First-principles data

B2 YRh in Pm-3m / r²SCAN / energy above hull (E_hull): 0.0 meV atom⁻¹ / cohesive energy (E_coh): 5.65 eV atom⁻¹ / density of states at the Fermi energy: 0.44 per eV per atom / γ_band: 2.06 mJ/(mol K²) / density ρ: 7.99 g cm⁻³
non-crystalline Se-Sb-Ge (10 at.% Sb and 7 at.% Ge, balance Se) / r²SCAN+rVV10 (remark: a learned potential made the glass) / S_vib at T = 300 K: 5.29 k_B per atom / E_ZPE: 24.4 meV atom⁻¹
Pt8Al2Si (platinum aluminum silicide) in #12 / r²SCAN / energy above hull (E_hull): 68 meV atom⁻¹ / cohesive energy (E_coh): 5.89 eV atom⁻¹ / density of states at the Fermi energy: 0.37 per eV per atom / γ_band: 9.7 mJ/(mol K²) / density ρ: 16.37 g cm⁻³ / spin-orbit-corrected formation energy per atom: -0.641 eV atom⁻¹
intermetallic Lu3Sc4MgIr8 in #221 / r²SCAN, harmonic, at constant volume / r2SCAN harmonic phonon heat capacity at 298 K: 378 J/(mol K)
intermetallic Ru3PtAl4 in #166 / PBEsol+DMFT / Sommerfeld coefficient γ: 5.744 mJ/(mol K²)
K3NaHg2F9 in P-3m1 / r²SCAN / energy above hull (E_hull): 28 meV atom⁻¹ / cohesive energy (E_coh): 3.10 eV atom⁻¹ / density of states at the Fermi energy: 0.16 per eV per atom / γ_band: 5.7 mJ/(mol K²) / density ρ: 4.66 g cm⁻³ / spin-orbit-corrected formation energy per atom: -2.266 eV atom⁻¹
YNiAl in P-62m / r²SCAN / energy above hull (E_hull): 8 meV atom⁻¹ / cohesive energy (E_coh): 4.71 eV atom⁻¹ / density of states at the Fermi energy: 0.78 per eV per atom / γ_band: 5.49 mJ/(mol K²) / density ρ: 5.35 g cm⁻³
YNi4P2 (yttrium nickel phosphide) in #166 / r²SCAN / energy above hull (E_hull): 80 meV atom⁻¹ / cohesive energy (E_coh): 5.00 eV atom⁻¹ / density of states at the Fermi energy: 0.60 per eV per atom / γ_band: 9.94 mJ/(mol K²) / density ρ: 6.94 g cm⁻³
CrW2CN2 in #5, 5 GPa / PBEsol+DMFT / Sommerfeld coefficient γ: 15.648 mJ/(mol K²)
intermetallic Zr2CuZn3 in #194 / r²SCAN / energy above hull (E_hull): 21 meV atom⁻¹ / cohesive energy (E_coh): 3.59 eV atom⁻¹ / density of states at the Fermi energy: 0.45 per eV per atom / γ_band: 6.42 mJ/(mol K²) / density ρ: 7.56 g cm⁻³
intermetallic CaPdZn in #12 / r²SCAN / energy above hull (E_hull): 43 meV atom⁻¹ / cohesive energy (E_coh): 3.15 eV atom⁻¹ / density of states at the Fermi energy: 0.40 per eV per atom / γ_band: 2.82 mJ/(mol K²) / density ρ: 5.81 g cm⁻³
LaRhSi in P213 / PBEsol+DMFT / Sommerfeld coefficient γ: 2.205 mJ/(mol K²)
CoMoSe4 (cobalt molybdenum selenide) in #13 / PBEsol+DMFT / Sommerfeld coefficient γ: 8.298 mJ/(mol K²)
Zr5C4N in #166 / PBEsol, harmonic / ω_upper/ω_lower for the first phonon band gap (PBEsol, 1 if none): 1.157 / phonon zero-point energy (ZPE) with the PBEsol functional: 69.1 meV atom⁻¹ / harmonic lattice entropy at 298 K from PBEsol phonons: 169 J/(mol K)
non-crystalline C:H (28 at.% H, density 2.044 g/cm³) / r²SCAN+rVV10 (remark: a learned potential made the glass) / S_vib at T = 300 K: 0.635 k_B per atom / E_ZPE: 206 meV atom⁻¹
intermetallic AgZn2 in #227 / r²SCAN / energy above hull (E_hull): 0.0 meV atom⁻¹ / cohesive energy (E_coh): 1.99 eV atom⁻¹ / density of states at the Fermi energy: 0.18 per eV per atom / γ_band: 1.23 mJ/(mol K²) / density ρ: 8.82 g cm⁻³
Pr2Ta2O7Cl2 in #12 / r²SCAN / isochoric heat capacity CV at T = 50 K: 44 J/(mol K) / isochoric heat capacity CV at T = 100 K: 124 J/(mol K) / isochoric heat capacity CV at T = 200 K: 218 J/(mol K) / isochoric heat capacity CV at T = 298 K: 261 J/(mol K) / isochoric heat capacity CV at T = 600 K: 304 J/(mol K) / isochoric heat capacity CV at T = 1000 K: 317 J/(mol K)
intermetallic NbNi9In2 in #123 / r²SCAN / energy above hull (E_hull): 19 meV atom⁻¹ / cohesive energy (E_coh): 4.57 eV atom⁻¹ / density of states at the Fermi energy: 0.54 per eV per atom / γ_band: 15.4 mJ/(mol K²) / density ρ: 9.50 g cm⁻³
YNi4Ge (yttrium nickel germanide) in #65 / PBEsol+DMFT / Sommerfeld coefficient γ: 12.348 mJ/(mol K²)
tetragonal CsAuCl3 perovskite in #139 / r²SCAN+rVV10 / isochoric heat capacity CV at T = 50 K: 65.0 J/(mol K) / isochoric heat capacity CV at T = 100 K: 94.0 J/(mol K) / isochoric heat capacity CV at T = 200 K: 113.5 J/(mol K) / isochoric heat capacity CV at T = 298 K: 119.0 J/(mol K) / isochoric heat capacity CV at T = 600 K: 123.0 J/(mol K) / isochoric heat capacity CV at T = 1000 K: 124.0 J/(mol K)
intermetallic BaSr2Al in #123 / r²SCAN / energy above hull (E_hull): 77 meV atom⁻¹ / cohesive energy (E_coh): 2.37 eV atom⁻¹ / density of states at the Fermi energy: 0.63 per eV per atom / γ_band: 5.92 mJ/(mol K²) / density ρ: 3.13 g cm⁻³
CaW3O9 in P21/m / r²SCAN+U / energy above hull (E_hull): 19 meV atom⁻¹ / density of states at the Fermi energy: 0.11 per eV per atom / γ_band: 3.4 mJ/(mol K²) / density ρ: 7.50 g cm⁻³ / Fermi-level DOS including spin-orbit effects: 0.12 per eV per atom
intermetallic CaZnIn5 in #123 / r²SCAN / cohesive energy (E_coh): 2.45 eV atom⁻¹ / density of states at the Fermi energy: 0.35 per eV per atom / γ_band: 5.81 mJ/(mol K²) / density ρ: 6.46 g cm⁻³
intermetallic Mn3Rh, thin (111)-oriented layer, roughly 8 angstroms thick / PBEsol+DMFT / Sommerfeld coefficient γ: 28.316 mJ/(mol K²)